Simulation summary

crystal; space group; system; theory; result; lab value
Ni4Hf; I4/m, tetragonal; -; r2SCAN meta-GGA; lowest zone-centre optic mode frequency (negative when imaginary) 149.8 cm⁻¹; -
LiInTe2 (lithium indium telluride); P-3m1, trigonal; at 6 GPa; DFT (PBEsol); lowest zone-centre optic mode frequency (negative when imaginary) 106.9 cm⁻¹; -
Li6PO5I; F-43m, cubic; -; SevenNet-l3i5 (machine-learned potential); lowest zone-centre optic mode frequency (negative when imaginary) 114.7 cm⁻¹; -
trigonal potassium hexahydridosilicate; -; -; DFT-LDA; "lowest zone-centre optic mode frequency (negative when imaginary) 125.9 cm⁻¹; average electronic part of the relative permittivity 3.668; mean long-wavelength refractive index 1.915; ne − no -0.063"; -
Mo4Nb; R-3m, rhombohedral; -; DFT (PBEsol); lowest zone-centre optic mode frequency (negative when imaginary) 205.3 cm⁻¹; -
W2ZrS5Se; Cm, monoclinic; -; r2SCAN+rVV10; lowest zone-centre optic mode frequency (negative when imaginary) 58.51 cm⁻¹; -
CdBeO2; P-4m2, tetragonal; -; r2SCAN meta-GGA; "lowest zone-centre optic mode frequency (negative when imaginary) 165.8 cm⁻¹; average electronic part of the relative permittivity 4.463; mean long-wavelength refractive index 2.113"; -
TaMoAuPt; Pmmm; on the lattice of TaMoRhPt; HSE06 hybrid DFT; lowest zone-centre optic mode frequency (negative when imaginary) 93.82 cm⁻¹; -
Cu5Si (pentacopper silicide); P-62m, hexagonal; -; HISS; lowest zone-centre optic mode frequency (negative when imaginary) 110.3 cm⁻¹; -
ThNa2K2S4; C2/m, monoclinic; -; r2SCAN meta-GGA; "lowest zone-centre optic mode frequency (negative when imaginary) 83.50 cm⁻¹; average electronic part of the relative permittivity 3.463; mean long-wavelength refractive index 1.861"; -
Ga3AuCa2; Cm, monoclinic; -; MACE-MPA-0 (machine-learned potential); lowest zone-centre optic mode frequency (negative when imaginary) 54.78 cm⁻¹; -
Cu4Ni; I4/m, tetragonal; +1.2% biaxial strain in the (001) plane; HSE06 hybrid DFT; lowest zone-centre optic mode frequency (negative when imaginary) 151.0 cm⁻¹; -
Ni2PtSi4; R-3m, rhombohedral; -; HSE06 hybrid DFT; lowest zone-centre optic mode frequency (negative when imaginary) 72.49 cm⁻¹; -
AlGaS2Se; Cm, monoclinic; -0.5% biaxial strain in the (100) plane; DFT-LDA; lowest zone-centre optic mode frequency (negative when imaginary) 87.49 cm⁻¹; -
Be2MgF6; P-31m, trigonal; -; PET-MAD-S 1.6+D3(BJ) (machine-learned potential); lowest zone-centre optic mode frequency (negative when imaginary) 172.9 cm⁻¹; -
AuCuTlRbI4; C2, monoclinic; +1% uniaxial strain along [100], other dimensions held; DFT (PBEsol); lowest zone-centre optic mode frequency (negative when imaginary) 19.30 cm⁻¹; -
Ag2Sb; Fm-3m, cubic; -; DFT-LDA; lowest zone-centre optic mode frequency (negative when imaginary) 103.0 cm⁻¹; -
CdSrO2; R-3m, rhombohedral; -; r2SCAN meta-GGA; lowest zone-centre optic mode frequency (negative when imaginary) 99.09 cm⁻¹; -
LaAuZnGa2; I-4m2; -; PET-OMat-S (machine-learned potential); lowest zone-centre optic mode frequency (negative when imaginary) 37.11 cm⁻¹; -
K2NaLiS2; P-4m2; -; PET-MAD-S 1.6 (machine-learned potential); lowest zone-centre optic mode frequency (negative when imaginary) 92.37 cm⁻¹; -
PdCo4Fe; P3m1, trigonal; on the lattice of FeCo4Ni; SevenNet-l3i5 (machine-learned potential); lowest zone-centre optic mode frequency (negative when imaginary) 71.44 cm⁻¹; -
orthorhombic cesium lead tribromide; -; -1.2% uniaxial strain along [100]; DFT (PBEsol); "lowest zone-centre optic mode frequency (negative when imaginary) 18.90 cm⁻¹; average electronic part of the relative permittivity 4.106; mean long-wavelength refractive index 2.026"; -
Ga4N3Sb; P3m1, trigonal; -; GFN1-xTB (tight binding); lowest zone-centre optic mode frequency (negative when imaginary) 24.85 cm⁻¹; -
Ag2CaGeSi; I4mm, tetragonal; -; DFT (PBEsol); "lowest zone-centre optic mode frequency (negative when imaginary) 85.61 cm⁻¹; phonon contribution to the basal-plane electrical resistivity at 300 K 11.48 micro-ohm cm; c-axis electron-phonon resistivity at 300 K 7.030 micro-ohm cm; electron-phonon coupling parameter 0.251; electron mean free path λ (300 K) 16.14 nm"; -
Cu4TiAgPt4; Pmmm, orthorhombic; -; CHGNet 0.3.0 (machine-learned potential); lowest zone-centre optic mode frequency (negative when imaginary) 24.19 cm⁻¹; -
Sr3CaS4; P4/mmm, tetragonal; -; DFT-LDA; "lowest zone-centre optic mode frequency (negative when imaginary) 63.64 cm⁻¹; average electronic part of the relative permittivity 5.088; mean long-wavelength refractive index 2.256; ne − no 0.002"; -
ZnSe (zinc(II) selenide); R3m, rhombohedral; +2% biaxial strain in the (0001) plane; Stillinger-Weber (force field); lowest zone-centre optic mode frequency (negative when imaginary) 49.89 cm⁻¹; -
GaAl3N4; P-43m; +1.5% biaxial strain in the (001) plane; r2SCAN meta-GGA; "lowest zone-centre optic mode frequency (negative when imaginary) 247.4 cm⁻¹; Tr(κL)/3 at 300 K 116.5 W/(m K); lattice thermal conductivity κ⊥ (normal to c) at 300 K 117.3 W/(m K); κL along the c axis at 300 K 115.0 W/(m K); direction-averaged lattice contribution to the thermal conductivity at 300 K with every element isotopically pure 121.9 W/(m K)"; -
WNb2TiP4; Pmm2, orthorhombic; -; DFT (PBEsol); lowest zone-centre optic mode frequency (negative when imaginary) 90.70 cm⁻¹; -
In3AlAs2Sb2; Cmm2; -1% uniaxial strain along [010]; HSE06 hybrid DFT; lowest zone-centre optic mode frequency (negative when imaginary) 47.19 cm⁻¹; -
TaKAs2; I-42d, tetragonal; -; DFT (PBEsol); lowest zone-centre optic mode frequency (negative when imaginary) 15.10 cm⁻¹; -
AgNO3 (silver(I) nitrate); R-3c, rhombohedral; +1.5% shear strain between [0001] and [11-20]; r2SCAN meta-GGA; "lowest zone-centre optic mode frequency (negative when imaginary) -45.88 cm⁻¹; average electronic part of the relative permittivity 3.477; mean long-wavelength refractive index 1.865"; unstrained AgNO3 (Pbca): refractive index 1.729 (at 589 nm)